DFT results

Formula & Space group & Theory & Interband part of Im ε(ω) at a photon energy of 3 eV & Interband part of Im ε(ω) at a photon energy of 5 eV \\
\hline
tetragonal CaZn₂Ga₆ intermetallic & No. 123 & r2SCAN & 14 & 2.4 \\
YRuGe & I4/mmm & r2SCAN & 11 & 11 \\
cubic VFe₄Zn intermetallic & No. 216 & r2SCAN & 18 & 7.0 \\
Pd6BiSe & R-3m & r2SCAN & 15 & 6.0 \\